Computed values

Formula	Symmetry	System	Theory	Remark	Cleavage energy [J/m²]
Al2InGaTeSe3	Cm	sheet, 4 layers	PBE+D3(BJ)	-	0.3
InGaSe2	P3m1, trigonal	freestanding sheet, 1 layer	PBE+D3(BJ)	-	0.3
InSbTe3	R3m, rhombohedral	freestanding sheet, 1 layer	PBE+D3(BJ)	-	0.5
WSSe	Imm2, orthorhombic	freestanding sheet, 1 layer	PBE+D3(BJ)	-	0.6
CaH2O2	P-3m1, trigonal	freestanding sheet, 1 layer	PET-OMat-S+D3(BJ) (machine-learned potential)	-	0.6
HfZrS4	C2/m, monoclinic	freestanding sheet, 1 layer	PBE+D3(BJ)	-	0.4
BN	P-6m2	sheet, 3 layers	LDA	-	0.2
LaBiO2I2	P4mm, tetragonal	freestanding sheet, 2 layers	SevenNet-0+D3(BJ) (machine-learned potential)	-	0.3
InGaSe3	R3m, rhombohedral	freestanding sheet, 1 layer	PBE+D3(BJ)	-	0.4
4H-SnS2	-	freestanding sheet, 4 layers	MACE-MPA-0+D3(BJ) (machine-learned potential)	-	0.4
ScSbSe2Te	R3m	sheet, 3 layers	PBE+D3(BJ)	-	0.6
W2MoS5Se	Cm, monoclinic	freestanding sheet, 2 layers	r²SCAN+D3(BJ)	-	0.5
CdI2-type HfS2	-	freestanding sheet, 5 layers	PET-OMAD-S+D3(BJ) (machine-learned potential)	-	0.7
Cu2SeTe	Pmm2	sheet, 3 layers	PBE+D3(BJ)	-	0.6
1T-HfSe2	P-3m1	sheet, 2 layers	PBE+D3(BJ)	-	0.5
W2SSe3	C2/m, monoclinic	freestanding sheet, 1 layer	optB88-vdW	-	0.4
SrBi2O4	C2/m	sheet, 2 layers	PET-OMAD-S+D3(BJ) (machine-learned potential)	-	0.7
3R-NbS2	-	freestanding sheet, 2 layers	rev-vdW-DF2	doubtful: differences from other cells or methods may come from unequal k-meshes, smearings or other settings	0.4
3R-MoS2	R3m, rhombohedral	freestanding sheet, 5 layers	PET-OMat-S+D3(BJ) (machine-learned potential)	-	0.5
PbZnSeTe	R3m, rhombohedral	freestanding sheet, 4 layers	PET-MAD-S 1.6+D3(BJ) (machine-learned potential)	-	0.3
Ga2SeS	P3m1, trigonal	freestanding sheet, 3 layers	PBE+D3	-	0.3
MgSn3O4	I4mm, tetragonal	freestanding sheet, 2 layers	r²SCAN+D3(BJ)	-	0.5
Zn2PBr	P3m1, trigonal	freestanding sheet, 2 layers	PBE+D3(BJ)	-	0.3
Ti2N2FBr	Pmm2, orthorhombic	freestanding sheet, 1 layer	LDA+U	-	0.3
CdI2-type SnSe2	-	freestanding sheet, 1 layer	PBE+D3	-	0.3
MoSeTe	R3m, rhombohedral	freestanding sheet, 2 layers	SevenNet-0+D3(BJ) (machine-learned potential)	-	0.6
Sb2Se2Te	R-3m, rhombohedral	freestanding sheet, 3 layers	PBE+D3(BJ)	-	0.4
Bi4InSbTe9	Cm, monoclinic	freestanding sheet, 1 layer	PBE+D3(BJ)	-	0.4
graphite (C)	P63/mmc	sheet, 1 layer	LDA	-	0.2
CdCl2	R-3m, rhombohedral	freestanding sheet, 2 layers	r²SCAN+D3(BJ)	-	0.2
Al2TeSe	R3m	sheet, 2 layers	PET-OMat-S+D3(BJ) (machine-learned potential)	-	0.3
GaS	R-3m, rhombohedral	freestanding sheet, 1 layer	CHGNet 0.3.0+D3(BJ) (machine-learned potential)	-	0.4